Simulation summary

Q: What does r²SCAN+D4 give for orthorhombic H$_{2}$O$_{3}$Se in P2$_{1}$2$_{1}$2$_{1}$, No. 19?
A: The total spin moment is 0.00 μB per formula unit.

Q: What does r²SCAN+rVV10 give for rhombohedral Ga$_{2}$La$_{2}$Se in R$\bar{3}$m, No. 166?
A: The total spin moment is 0.00 μB per formula unit.

Q: What does r²SCAN+rVV10 give for orthorhombic Sr(OH)F·2H$_{2}$O in Pmc2$_{1}$, No. 26?
A: The total spin moment is 0.00 μB per formula unit.

Q: What does r²SCAN+rVV10 give for rhombohedral Ag$_{2}$Ba$_{2}$Te$_{3}$ in R$\bar{3}$m, No. 166?
A: The total spin moment is 0.00 μB per formula unit.

Q: What does r²SCAN+rVV10 give for monoclinic AlSe$_{3}$Y in Pm, No. 6?
A: The total spin moment is 0.00 μB per formula unit.

Task: estimate the r²SCAN+rVV10 result for NaRhSe2 in P-3m1.
Answer: total spin moment 0.00 μB per formula unit

Q: What does r²SCAN+rVV10 give for orthorhombic B$_{4}$IrRe in Pmm2, No. 25?
A: The total spin moment is 0.00 μB per formula unit.

Task: estimate the PBE result for WTiO4 in Imm2 (remark: another spin order may be lower).
Answer: total spin moment 1.59 μB per formula unit

Q: What does r2SCAN give for KUN2 in R-3m?
A: The total spin moment is 0.00 μB per formula unit.

Task: estimate the HSE06 result for Cu2GeS3 in Cmc21.
Answer: total spin moment 0.00 μB per formula unit

Task: estimate the PBE result for orthorhombic B$_{4}$CeLaOs$_{4}$ in F222, No. 22.
Answer: total spin moment 0.00 μB per formula unit

Task: estimate the r2SCAN result for cubic GeNb$_{12}$SbSn$_{2}$ in Fm$\bar{3}$, No. 202.
Answer: total spin moment 0.00 μB per formula unit